We ran r²SCAN on Cu3Pt2Co (space group #47) and found that its unit-cell volume is 77.07 Å³, its number of formula units Z is 1 and its volume per atom is 12.84 Å³.
We ran r²SCAN on PtHfPr (space group #129) and found that its cell volume (Z = 2) is 150.3 Å³ and its volume per atom is 25.05 Å³.